Computed values

When orthorhombic PdRh4 (#71) is calculated with r2SCAN, the energy above hull is 54 meV/atom, the cohesive energy is 5.12 eV/atom, the states at Fermi level is 1.39 per eV per atom, the unenhanced Sommerfeld coefficient is 16.35 mJ/(mol K²) and the density is 12.34 g/cm³.
We ran r2SCAN+rVV10 on monoclinic GeNbTe6 (#12) and found that its energy above hull is 25 meV/atom, its cohesive energy is 3.46 eV/atom, its states at Fermi level is 0.43 per eV per atom, its unenhanced Sommerfeld coefficient is 8.08 mJ/(mol K²), its density is 6.61 g/cm³ and its formation energy with spin-orbit coupling is -0.228 eV/atom.
We ran r2SCAN on tetragonal ZnNbTi2N (#123) and found that its energy above hull is 115 meV/atom, its cohesive energy is 5.25 eV/atom, its states at Fermi level is 0.28 per eV per atom, its unenhanced Sommerfeld coefficient is 3.25 mJ/(mol K²) and its density is 6.32 g/cm³.
We ran r2SCAN on orthorhombic In2BaGe (#63) and found that its energy above hull is 92 meV/atom, its cohesive energy is 3.14 eV/atom, its states at Fermi level is 0.33 per eV per atom, its unenhanced Sommerfeld coefficient is 3.16 mJ/(mol K²) and its density is 6.05 g/cm³.
When monoclinic GaBa2GeAs (#11) is calculated with r2SCAN+rVV10, the energy above hull is 87 meV/atom, the cohesive energy is 3.79 eV/atom, the states at Fermi level is 0.02 per eV per atom, the unenhanced Sommerfeld coefficient is 0.30 mJ/(mol K²) and the density is 4.93 g/cm³.
We ran r2SCAN on monoclinic AuTi3C (#11) and found that its energy above hull is 75 meV/atom, its cohesive energy is 5.66 eV/atom, its states at Fermi level is 0.60 per eV per atom, its unenhanced Sommerfeld coefficient is 7.05 mJ/(mol K²), its density is 7.97 g/cm³ and its formation energy with spin-orbit coupling is -0.662 eV/atom.
When half-Heusler IrMnSb is calculated with r2SCAN, the energy above hull is 32 meV/atom, the cohesive energy is 4.69 eV/atom, the states at Fermi level is 0.52 per eV per atom, the unenhanced Sommerfeld coefficient is 3.66 mJ/(mol K²), the density is 10.72 g/cm³ and the formation energy with spin-orbit coupling is -0.379 eV/atom.
In experiments on UFeAl (P-62m), the formation enthalpy is -74.1 kJ/mol, or -0.256 eV/atom (high-temperature calorimetry). We ran r2SCAN on UFeAl (Amm2) and found that its energy above hull is 117 meV/atom, its cohesive energy is 4.68 eV/atom, its states at Fermi level is 1.12 per eV per atom, its unenhanced Sommerfeld coefficient is 7.92 mJ/(mol K²), its density is 10.24 g/cm³ and its formation energy with spin-orbit coupling is -0.135 eV/atom.